Computed values

crystal & symmetry & method & thermoelectric power of the undoped compound at 300 K, with relaxation time inversely proportional to the density of states [uV/K] & n-type Seebeck coefficient S (n = 10²⁰ cm⁻³, T = 300 K, scattering rate ∝ DOS) [uV/K] & thermoelectric power for 10²⁰ holes/cm³ at 300 K in the DOS scattering model [uV/K] \\
\hline
NiHf$_2$S$_4$ & C2/m & Boltzmann transport with scattering in proportion to the density of states (r²SCAN's bands fitted to HSE06's, with spin-orbit coupling) & 2 & -11 & 11 \\